r2SCAN meta-GGA run on Sc4OsHg3 (P4/mmm) finished: colour CIELAB (L*) = 75, colour CIELAB (a*) = 0.00, colour CIELAB (b*) = 2, colour CIELAB (C*) = 2
r2SCAN meta-GGA run on Ag2HfSiO5 (I4/mmm) finished: density = 7.14 g/cm³, energy above competing phases = 290 meV/atom, cohesive energy = 5.50 eV/atom
LAK run on C7H8N4Te (P21), -1% biaxial strain in the (010) plane (remark: doubtful) finished: hole mass (harmonic mean over directions) = 7.212 m_e
r2SCAN meta-GGA run on SrVOSe2 (C2/m) finished: log moment slope with log volume = 0.72, hydrostatic bulk modulus = 73.2 GPa